Simulation summary

CaNiIn in Pnma | r2SCAN meta-GGA | unit cell volume: 254.4 Å³ | number of atoms in the cell: 12 | volume per atom: 21.20 Å³
TaVN2 in Imm2 | PET-OMat-S (machine-learned potential) | volume of the unit cell: 78.82 Å³ | number of atoms in the cell: 8 | volume per atom: 9.853 Å³